{"compound": "monoclinic Rb₄ZnCdGeSn", "space_group": "Cm", "system": "Cm chemical order, 50% hetero-pairs", "method": "PET-OMat-S (machine-learned potential)", "energy relative to the Cm order with 100% unlike pairs [meV/atom]": 2.866}